Simulation summary

Compound; Symmetry; Theory; Constant-pressure heat capacity at 300 K from a machine-learning potential [J/(mol K)]
hexagonal BaAgP; P6_3/mmc; a learned potential, quasi-harmonic to first order, at constant pressure, on a structure that the potential relaxed and DFT didn't; 73.2